Ag2 F5 in C2/m by r2SCAN → heat capacity C$_{v}$ at 50 K 43.4 J/(mol K), heat capacity C$_{v}$ at 100 K 87.5 J/(mol K), heat capacity C$_{v}$ at 200 K 133.0 J/(mol K), heat capacity C$_{v}$ at 298 K 151.2 J/(mol K), heat capacity C$_{v}$ at 600 K 168.0 J/(mol K), heat capacity C$_{v}$ at 1000 K 172.2 J/(mol K)